Computed values

Sb4TeSe5 [P21/m]
functional: Meep, on r2SCAN+rVV10 with the gap of HSE06
polarization extinction ratio (PER) of the wire grid at 365 nm: 40.9 dB
365 nm transmittance as a wire-grid polarizer: 64 %

alpha-Sr2VO4 [I4/mmm, no. 139]
functional: Meep, on r2SCAN
polarization extinction ratio (PER) of the wire grid at 365 nm: 6.2 dB
365 nm transmittance as a wire-grid polarizer: 83 %

orthorhombic Ba1 Ca2 Ge4 [Immm, no. 71]
functional: Meep, on r2SCAN
polarization extinction ratio (PER) of the wire grid at 365 nm: 29.7 dB
365 nm transmittance as a wire-grid polarizer: 65 %

trigonal Al4 Be24 Co4 Fe1 Ru1 Si2 [P3m1, no. 156]
functional: Meep, on r2SCAN with the gap of HSE06
polarization extinction ratio (PER) of the wire grid at 365 nm: 61.7 dB
365 nm transmittance as a wire-grid polarizer: 57 %